Simulation summary

Q: What does r²SCAN give for interstitial F (Fᵢ) in a-TiO₂ (mean over sites, Fermi level at the valence band's top, against F2 molecules) (remark: the same calculation in HSE06 failed its lab check; a learned potential made the glass)?
A: The formation energy E^f[X^q] at q = 0 is -1.08 eV and the formation energy E^f[X^q] at q = -1 is -0.69 eV.

Task: estimate the r2SCAN+rVV10 with HSE06 band edges result for a vacancy on the S sublattice (V_S) in Sr₃Te₂S [I4/mmm] (remark: further charges may be stable).
Answer: number of unpaired electrons per defect of charge +2 0.00, number of unpaired electrons per defect of charge +1 1 and number of unpaired electrons per defect of charge 0 0.00

Q: What does r²SCAN give for Sc₈Ag₂In [C2/m]?
A: The electron population outside the atomic regions per formula unit is 0.28.

Q: What does PBEsol give for MgCdC₃ [P2/c] (2 + 2 superlattice)?
A: The heat of formation is 0.6 eV atom⁻¹.

Q: What does r2SCAN+rVV10 give for ZrS₂ [R-3m] (at 300 K)?
A: The a-axis phonon thermal conductivity κ_ph is 16 W/mK, the lattice thermal conductivity along [010] is 16 W/mK and the κ_ph ∥ c is 2.4 W/mK.
Measurements on ZrS2 (P-3m1) find a thermal conductivity of 2.22 W/(m K).

Q: What does r2SCAN+rVV10 give for RbOsH₂Cl₈ [P-1]?
A: The theoretical direct band gap is 1.34 eV and the theoretical band gap with SOC is 1.09 eV.

Task: estimate the PBEsol result for SrCoCu2O4 [P4/mmm].
Answer: heat of formation -1.2 eV atom⁻¹

Task: estimate the r²SCAN result for Sc3Sn7 [Cmmm].
Answer: nearest-neighbour Sn–Sn distance 2.94 Å and nearest-neighbour bond length d(Sc–Sn) 3.04 Å

Task: estimate the r²SCAN result for DyRu₂Si₂ [I4/mmm].
Answer: plasma frequency along the a axis 4.2 eV and Drude plasma energy ħω_p in the c direction 5.6 eV

Task: estimate the r²SCAN result for TaFeRuGa [F-43m] (remark: without LO-TO splitting).
Answer: maximum zone-center phonon frequency (no LO-TO splitting) 272 cm⁻¹

Q: What does WC give for Cd₄Sb₂Se [I4/mmm]?
A: The heat of formation is 0.2 eV atom⁻¹.

Q: What does rVV10 give for Co4S3OCl4 [P3m1]?
A: The min. optical phonon freq. at Γ (imag. as negative) is 150.7 cm⁻¹.

Task: estimate the r²SCAN result for Mg₆Si₂N [Fm-3m].
Answer: CIELAB lightness L* 80, CIELAB red-green coordinate a* 3, b* (CIELAB color) -5 and CIELAB chroma 5

Q: What does PBEsol give for Mg2SnGeO6 [Amm2] (2 + 2 superlattice)?
A: The average volume per atom is 10 Å^3/atom.

Task: estimate the r2SCAN with HSE06 band edges result for Zr on La's site in La6MoO12 [R-3] (remark: further charges may be stable).
Answer: photoluminescence linewidth at room temperature for recombination of a valence-band hole with the defect in charge state 0 0.62 eV

Task: estimate the r²SCAN result for a (101)-oriented surface of L10 VRh (top layer VRh, then VRh).
Answer: directionally averaged tensile surface stress 1.8 N/m

Task: estimate the r2SCAN+U+rVV10 shifted to the HSE06 gap result for NH₄FePO₄·H₂O [Pc].
Answer: static refractive index n(0) 1.63, optical dielectric constant 2.67, refractive index at a wavelength of 589 nm 1.65, optical birefringence (λ → ∞) 0.035, birefringence Δn at 589 nm 0.036 and constringence 60

Q: What does r²SCAN give for GaGeF₅ [Immm] (remark: has imaginary modes; without LO-TO splitting)?
A: The maximum zone-center phonon frequency (no LO-TO splitting) is 553 cm⁻¹.

Task: estimate the r2SCAN+U+rVV10 result for Tl₃Mn₂SnCl₉ [P-3m1].
Answer: in-plane (ab) electron effective mass 0.56 m₀ and effective mass of electrons along the crystallographic c axis 0.58 m₀

Task: estimate the HSE06@PBE result for Li7NbO6 [R3] (+1% biaxial strain in the (11-20) plane).
Answer: theoretical lowest direct band-gap energy E_dir 6.024 eV

Task: estimate the r²SCAN result for Mg₆AuZn [I4/mmm].
Answer: PDOS(E_F) of gold 5d orbitals per eV per atom of Au 0.044 and PDOS(E_F) of zinc 3d orbitals per eV per atom of Zn 0.004

Q: What does r2SCAN+U give for CaMnFeF₆ [P4₂nm]?
A: The E above hull is 36 meV atom⁻¹ and the ρ is 3.57 g/cc.

Task: estimate the r²SCAN result for ZrTa(PO4)3 [R3c].
Answer: in-plane (ab) electron effective mass 4.0 m₀ and effective mass of electrons along the crystallographic c axis 3.3 m₀

Q: What does r2SCAN+rVV10 give for Hf₃VSe₈ [R-3m]?
A: The electron occupation of the 5d subshell per hafnium atom is 2.7, the electron occupation of the 3d subshell per vanadium atom is 3.6, the vanadium 3d band centre (filled states only, Fermi level at zero) is -2.05 eV, the electron occupation of the 4p subshell per selenium atom is 4.5 and the selenium 4p band centre (filled states only, Fermi level at zero) is -2.60 eV.

Task: estimate the r2SCAN+rVV10 result for Li₂YCl₅ [Cmcm].
Answer: principal EFG component V_zz at the Li site -0.019 ×10²¹ V/m², Li quadrupolar asymmetry parameter η_Q 0.43, magnitude of the Li quadrupole coupling constant 0.019 MHz, highest ν_NQR(Li) 0.010 MHz, principal EFG component V_zz at the Y site -4.93 ×10²¹ V/m² and Y quadrupolar asymmetry parameter η_Q 0.80

Task: estimate the r²SCAN result for Ba₂Ni₃N₂ [Cmce].
Answer: bulk modulus K 81 GPa

Task: estimate the r²SCAN result for K2Pd3S4 [Fddd] (at 300 K).
Answer: median group velocity of heat-carrying phonons along the direction of highest thermal conductivity 1.4 km s⁻¹ and median lifetime of heat-carrying phonons along the direction of highest thermal conductivity 3.5 ps

Q: What does r²SCAN give for In₃Ga₃Sn₈ [Immm]?
A: The hyperbolic bandwidth is 0.00 eV and the mean imaginary part of the interband dielectric function from 800 to 2500 nm is 97.

Task: estimate the r2SCAN+U result for MnFe(BO₃)₂ [P-1].
Answer: elastic tensor component C45 -3.2 GPa, elastic tensor component C46 -2.1 GPa and elastic tensor component C56 -21.7 GPa

Q: What does G0W0 from HSE06 with spin-orbit coupling give for hexagonal Ge₂Sb₂Te₅ (start: HSE06)?
A: The E_inv (G0W0, negative for inverted bands) is -0.95 eV.

Task: estimate the r²SCAN result for V₂MoFe [P4/mmm].
Answer: spectral position of the reflectivity minimum 420 nm and dip reflectivity R_dip 57 %

Task: estimate the r²SCAN result for Nd2Fe12P7 [P-6].
Answer: CIELAB lightness L* 76, CIELAB red-green coordinate a* 0.00, b* (CIELAB color) 4 and CIELAB chroma 4